First-principles data

| compound | functional | remark | result |
|---|---|---|---|
| Hg0.3125Zn0.5Cd0.1875S0.875Te0.125/AlAs0.6875P0.1875Sb0.125 heterojunction, strained to GaAs (110) | HSE06 + SOC | - | hole barrier from the first layer into the second -0.586 eV; theoretical first layer's gap 1.443 eV; theoretical second layer's gap 1.666 eV |
| Al0.625Ga0.375N/Al0.9375Ga0.0625N heterojunction, strained to GaN (0001) | HSE06 + SOC | this method failed a lab check: barrier for holes | hole barrier from the first layer into the second 0.127 eV |
| SrZr0.25Sn0.75O3/KTaO3 on KTaO3(001) | a dielectric-dependent hybrid + SOC | - | hole barrier from the first layer into the second -0.477 eV; theoretical first layer's gap 5.602 eV; theoretical second layer's gap 3.775 eV |
| La0.5Y0.5ScO3/Ba0.5Ca0.5TiO3 heterojunction, strained to La0.5Y0.5ScO3 (001) | a dielectric-dependent hybrid + SOC | - | hole barrier from the first layer into the second -0.269 eV; theoretical first layer's gap 6.313 eV; theoretical second layer's gap 3.293 eV |
| Hg0.4375Mg0.5625Te/indium antimonide heterojunction, strained to InSb (110) | HSE06 + SOC | - | hole barrier from the first layer into the second -0.795 eV; theoretical first layer's gap 1.295 eV; theoretical second layer's gap 0.077 eV |
| β-Al0.5Ga1.5O3/β-Al1.25Ga0.75O3 heterojunction, strained to β-Al1.25Ga0.75O3 (−201) | a dielectric-dependent hybrid + SOC | this method failed a lab check: barrier for holes | hole barrier from the first layer into the second 0.255 eV |
| β-In0.25Ga1.75O3/β-Al0.75In0.5Ga0.75O3 on β-Ga2O3(001) | a dielectric-dependent hybrid + SOC | this method failed a lab check: barrier for holes | hole barrier from the first layer into the second -0.102 eV |
| Ba0.5Sr0.5Ti0.5Ge0.5O3/K0.5Ag0.5TaO3 on SrTiO3(001) | a dielectric-dependent hybrid + SOC | - | hole barrier from the first layer into the second -0.096 eV; theoretical first layer's gap 4.529 eV; theoretical second layer's gap 3.496 eV |
| In0.3125Al0.6875As0.3125P0.6875/Al0.5Ga0.5As0.9375P0.0625 on GaAs(001) | HSE06 + SOC | - | hole barrier from the first layer into the second -0.389 eV; theoretical first layer's gap 2.042 eV; theoretical second layer's gap 1.951 eV |
| β-Al0.25Ga1.75O3/β-Ga2O3 heterojunction, strained to β-Al0.25Ga1.75O3 (010) | a dielectric-dependent hybrid + SOC | this method failed a lab check: barrier for holes | hole barrier from the first layer into the second 0.030 eV |
| strontium titanate/potassium niobate heterojunction, strained to SrTiO3 (001) | a dielectric-dependent hybrid + SOC | - | hole barrier from the first layer into the second 0.245 eV; theoretical first layer's gap 3.447 eV; theoretical second layer's gap 2.983 eV |
| β-Al0.5Ga1.5O3/β-Al1.5Ga0.5O3 heterojunction, strained to β-Al1.5Ga0.5O3 (−201) | a dielectric-dependent hybrid + SOC | this method failed a lab check: barrier for holes | hole barrier from the first layer into the second 0.337 eV |
| Mg0.1875Zn0.8125O/Mg0.0625Zn0.9375O on GaN(0001) | HSE06 + SOC | this method failed a lab check: barrier for holes | hole barrier from the first layer into the second -0.088 eV |
| ZnS0.5Te0.5/AlAs0.5P0.5 heterojunction, strained to GaAs0.71P0.29 (110) | HSE06 + SOC | - | hole barrier from the first layer into the second 0.256 eV; theoretical first layer's gap 2.21 eV; theoretical second layer's gap 2.05 eV |
| Sr0.5Pb0.5Zr0.25Hf0.75O3/BiScO3 on LaInO3(001) | a dielectric-dependent hybrid + SOC | - | hole barrier from the first layer into the second 0.152 eV; theoretical first layer's gap 4.347 eV; theoretical second layer's gap 3.423 eV |
| Mg0.25Zn0.75O/Mg0.375Zn0.625O heterojunction, strained to ZnO (0001) | HSE06 + SOC | this method failed a lab check: barrier for holes | hole barrier from the first layer into the second 0.121 eV |